Crystal; Space group; Theory; Result
Ga₄AsP₃; P-43m; PBEsol+D3; "cell volume 165.8 Å³; number of atoms in the cell 8"
Na₂YTe₂F; Cmmm; GGA-PBEsol; cell volume (Z = 2) 333.9 Å³